First-principles data

LiAgBi2S4 (#10), V_S defect, site 2m at 0.24 0 0.75; DFT-HSE06 (remark: further charges may be stable); transition level above valence band (+2/0): 0.45 eV; transition level below conduction band (+2/0): 0.73 eV
bromellite (beryllium oxide), V_Be–Li_Be pair; PBE0 (remark: Li_Be–v_Be(+1) can rearrange into a lower defect; Li_Be–v_Be can rearrange into a lower defect); transition level above valence band (+1/0): 0.77 eV
GeNb2O6 (#9), Cl_O defect, site 4a at 0.06 0.08 0.29; r2SCAN with HSE06 band edges (remark: further charges may be stable); transition level above valence band (+1/0): 2.26 eV
Cd2AsCl2 (#14), Se_Cl defect, site 4e at 0.42 0.2 0.92; DFT-HSE06; transition level above valence band (0/-1): 0.03 eV; transition level below conduction band (0/-1): 1.88 eV
NaPbB5O9 (#14), Mg_Na defect; DFT-HSE06 (remark: further charges may be stable); transition level above valence band (+1/0): 4.90 eV; transition level below conduction band (+1/0): 1.05 eV; transition level above valence band (0/-1): 5.33 eV; transition level below conduction band (0/-1): 0.62 eV
Bi4Ta2O11 (#2), V_Ta defect, site 2i at 0.41 0.2 0.69; r2SCAN with HSE06 band edges; transition level above valence band (+3/+2): 0.78 eV; transition level below conduction band (+3/+2): 3.28 eV; transition level above valence band (-1/-5): 1.31 eV; transition level below conduction band (-1/-5): 2.75 eV
BaBi2B4O10 (#14), V_O defect, site 4e at 0.44 0.12 0.41; r2SCAN with HSE06 band edges (remark: further charges may be stable); transition level above valence band (+2/+1): 2.63 eV; transition level below conduction band (+2/+1): 2.07 eV; transition level above valence band (+1/0): 2.80 eV; transition level below conduction band (+1/0): 1.90 eV
LiC2O2 (#12), Cl_O defect, site 4h at 0 0.26 0.5; r2SCAN with HSE06 band edges (remark: further charges may be stable); transition level above valence band (+1/0): 1.06 eV; transition level below conduction band (+1/0): 2.64 eV